{"compound": "CaThN2", "space_group": "I4_1/amd", "method": "r²SCAN", "EFG tensor eigenvalue V_zz for Ca [×10²¹ V/m²]": 4.20, "Ca-site field-gradient asymmetry parameter": 0.00, "magnitude of C_Q(Ca) [MHz]": 4.14, "highest Ca NQR frequency [MHz]": 0.888, "EFG tensor eigenvalue V_zz for Th [×10²¹ V/m²]": -13.3, "Th-site field-gradient asymmetry parameter": 0.00}
{"compound": "Mg5Al2Sb6", "space_group": "Pbam", "method": "r2SCAN+rVV10", "EFG tensor eigenvalue V_zz for Al [×10²¹ V/m²]": 0.37, "Al-site field-gradient asymmetry parameter": 0.33, "magnitude of C_Q(Al) [MHz]": 1.32, "highest Al NQR frequency [MHz]": 0.387}